Computed values

Q: What does DFT-r2SCAN give for Ti2P (I4/mmm)?
A: The electrons per atom (filled shells, Ti 3d) is 3.1, the band centre from the Fermi level (filled shells, Ti 3d) is -1.86 eV, the electrons per atom (filled shells, P 3p) is 3.9 and the band centre from the Fermi level (filled shells, P 3p) is -4.38 eV.

Q: What does r2SCAN+rVV10 give for HfGeS4 (Cmc21)?
A: The electrons per atom (filled shells, Hf 5d) is 2.8, the electrons per atom (filled shells, Ge 4s) is 1.5, the band centre from the valence band top (filled shells, Ge 4s) is -8.23 eV, the electrons per atom (filled shells, Ge 4p) is 2.2, the electrons per atom (filled shells, S 3p) is 4.4 and the band centre from the valence band top (filled shells, S 3p) is -3.60 eV.